DFT results

BaMnCoP2 (I-4m2, no. 119) by DFT-HSE06 -> formation energy from the elements -0.42 eV per atom